Computed values

- HfTaPt4 (space group Cmmm): LAK near-Fermi-level density of states (DOS, window half-width ≈ 0.4 eV) 0.322 states/eV per atom
- CuTiF6 (space group P-1): r2SCAN+U energy above the hull (EAH) 0.0 meV per atom, mass density 3.69 g/cm3
- BiAlS3 (space group P2_1/c), temp. 600 K: r2SCAN+rVV10 phonon frequency at 50% of cumulative κ_lat (grain size 100 nm) 32 cm-1, phonon frequency at 90% of cumulative κ_lat (grain size 100 nm) 175 cm-1
- Sr2ZnPtO6 (space group R-3): r²SCAN maximum ρλ over the transport axes 49.0 ×10⁻¹⁶ Ω m², transport spin polarization -100 %
- YScO3 (001) covered by CuAu3 (110): r2SCAN+rVV10 (remark: this method failed a lab check: work of separation) ideal work of separation 1.62 J/m²
- MoO2F2 (space group Cmcm): r2SCAN+rVV10 phonon free energy F_ph(50 K) 71 meV per atom, phonon free energy F_ph(100 K) 69 meV per atom, phonon free energy F_ph(200 K) 59 meV per atom, phonon free energy F_ph(298 K) 41 meV per atom, phonon free energy F_ph(600 K) -49 meV per atom, phonon free energy F_ph(1000 K) -222 meV per atom
- BaF2 (110) covered by TiSe2 (0001): r2SCAN+rVV10 shortest distance across the interface 3.18 Å, potential step due to the interface dipole 0.22 eV
- ScPd2ZnAl2 (space group P-3m1): r²SCAN Drude plasma energy ħΩ_p 5.48 eV, r.m.s. Fermi speed 6.62 ×10⁵ m/s, figure of merit ρ_0λ 11.2 ×10⁻¹⁶ Ω m², smallest principal plasma frequency 4.88 eV, largest principal value of ω_p 5.75 eV, figure of merit ρλ along the optimal transport axis 10.3 ×10⁻¹⁶ Ω m²
- Ba2MgH6 (space group P-3m1): r²SCAN B/G 1.22, v_l 4.59 km/s, S-wave velocity V_S 2.87 km/s, Debye velocity 3.16 km/s, Debye temperature 390 K, minimum lattice thermal conductivity κ_min 0.98 W/mK
- Ba2Mn(OH)6 (space group P2_1/c): r2SCAN+U nearest-neighbour O–H distance 0.97 Å, nearest-neighbour Mn–O distance 2.13 Å, nearest-neighbour Ba–O distance 2.69 Å
- TiRhAs (space group P-62m): r²SCAN 3d orbital population per Ti atom (occupied states) 2.9, mean energy of the filled titanium 3d states measured from the Fermi level -2.18 eV, 4d orbital population per Rh atom (occupied states) 8.3, mean energy of the filled rhodium 4d states measured from the Fermi level -3.13 eV, 4s orbital population per As atom (occupied states) 1.5, mean energy of the filled arsenic 4s states measured from the Fermi level -12.65 eV
- 4H-SnS2, S(Sn) defect: DD-RSH-CAM (remark: further charges may be stable) trap level E_t − E_v (0/+1) 0.45 eV, trap depth E_c − E_t (0/+1) 2.08 eV
- Pd12Au3Zn (space group P4/mmm): r²SCAN average volume per atom 15 Å3/atom
- C17H15BrOS (space group P2_1): r2SCAN+rVV10 energy above the hull (EAH) 167 meV per atom, cohesive energy 5.02 eV atom⁻¹, mass density 1.65 g/cm3
- NiRh4Ga3 (space group Pmmm): r²SCAN Fermi-level DOS projected onto Ni 3d orbitals (per eV per Ni atom) 0.76, Fermi-level DOS projected onto Rh 4d orbitals (per eV per Rh atom) 0.37, Fermi-level DOS projected onto Ga 4s orbitals (per eV per Ga atom) 0.010, Fermi-level DOS projected onto Ga 4p orbitals (per eV per Ga atom) 0.064
- baddeleyite TiO2, under uniaxial strain of +3% in the [010] direction, other dimensions fixed: mBEEF (remark: doubtful) effective mass of electrons 1.86 mₑ; vs experiment: unstrained TiO2 (anatase, I41/amd): electron mass 1 m_e (approximate)